DFT results

RaHg4F12 (Im-3m) by r2SCAN meta-GGA => calculated band gap 0.0 eV
Cu3NbSe2S2 (Cmm2) by HSE06 hybrid DFT => calculated band gap 2.3 eV
film of Pt3Lu on a-HfO2 by r²SCAN with HSE06 band edges (remark: a learned potential made the glass; doubtful) => hole barrier 3.271 eV
Sr2Cu3AgSn4 (P-4m2) by r2SCAN meta-GGA => width of hyperbolic range 0.00 eV, mean interband ε2 from 800 to 2500 nm 26